DFT results

r²SCAN+rVV10 predicts that amorphous Si66Al34 oxynitride with 45% N (remark: a learned potential made the glass) has a specific heat capacity in the harmonic approximation at 100 K of 0.204 J/g·K, a specific heat capacity in the harmonic approximation at 150 K of 0.363 J/g·K, a specific heat capacity in the harmonic approximation at 200 K of 0.505 J/g·K, a specific heat capacity in the harmonic approximation at 250 K of 0.627 J/g·K, a specific heat capacity in the harmonic approximation at 300 K of 0.729 J/g·K and a specific heat capacity in the harmonic approximation at 400 K of 0.879 J/g·K.
r²SCAN+rVV10 gives Ag7Ge26Te22Se45 glass (at.%) (remark: a learned potential made the glass) a specific heat capacity in the harmonic approximation at 100 K of 0.202 J/g·K, a specific heat capacity in the harmonic approximation at 150 K of 0.236 J/g·K, a specific heat capacity in the harmonic approximation at 200 K of 0.252 J/g·K, a specific heat capacity in the harmonic approximation at 250 K of 0.260 J/g·K, a specific heat capacity in the harmonic approximation at 300 K of 0.265 J/g·K and a specific heat capacity in the harmonic approximation at 400 K of 0.270 J/g·K.
r²SCAN+rVV10 predicts that (Ta2O5)0.562(ZrO2)0.438 glass (remark: a learned potential made the glass) has a specific heat capacity in the harmonic approximation at 500 K of 0.381 J/g·K and a specific heat capacity in the harmonic approximation at 600 K of 0.395 J/g·K.
r²SCAN+rVV10 gives amorphous Zn80Al20 oxide (remark: a learned potential made the glass) a specific heat capacity in the harmonic approximation at 500 K of 0.625 J/g·K and a specific heat capacity in the harmonic approximation at 600 K of 0.645 J/g·K.
r²SCAN+rVV10 gives Ge21Te51Se28 glass (at.%) (remark: a learned potential made the glass) a specific heat capacity in the harmonic approximation at 100 K of 0.185 J/g·K, a specific heat capacity in the harmonic approximation at 150 K of 0.211 J/g·K, a specific heat capacity in the harmonic approximation at 200 K of 0.224 J/g·K, a specific heat capacity in the harmonic approximation at 250 K of 0.230 J/g·K, a specific heat capacity in the harmonic approximation at 300 K of 0.234 J/g·K and a specific heat capacity in the harmonic approximation at 400 K of 0.238 J/g·K.
r²SCAN+rVV10 gives Ge17Sb51Te6Se26 glass (at.%) (remark: a learned potential made the glass) a specific heat capacity in the harmonic approximation at 100 K of 0.189 J/g·K, a specific heat capacity in the harmonic approximation at 150 K of 0.215 J/g·K, a specific heat capacity in the harmonic approximation at 200 K of 0.226 J/g·K, a specific heat capacity in the harmonic approximation at 250 K of 0.232 J/g·K, a specific heat capacity in the harmonic approximation at 300 K of 0.235 J/g·K and a specific heat capacity in the harmonic approximation at 400 K of 0.238 J/g·K.
r²SCAN+rVV10 predicts that (HfO2)0.335(TiO2)0.292(ZrO2)0.292(Y2O3)0.081 glass (remark: a learned potential made the glass) has a specific heat capacity in the harmonic approximation at 100 K of 0.159 J/g·K, a specific heat capacity in the harmonic approximation at 150 K of 0.245 J/g·K, a specific heat capacity in the harmonic approximation at 200 K of 0.314 J/g·K, a specific heat capacity in the harmonic approximation at 250 K of 0.364 J/g·K, a specific heat capacity in the harmonic approximation at 300 K of 0.401 J/g·K and a specific heat capacity in the harmonic approximation at 400 K of 0.448 J/g·K.
DFT (r2SCAN) gives amorphous Co55P25Zr15B5 (remark: a learned potential made the glass) a specific heat capacity in the harmonic approximation at 100 K of 0.217 J/g·K, a specific heat capacity in the harmonic approximation at 150 K of 0.303 J/g·K, a specific heat capacity in the harmonic approximation at 200 K of 0.354 J/g·K, a specific heat capacity in the harmonic approximation at 250 K of 0.385 J/g·K, a specific heat capacity in the harmonic approximation at 300 K of 0.404 J/g·K and a specific heat capacity in the harmonic approximation at 400 K of 0.426 J/g·K.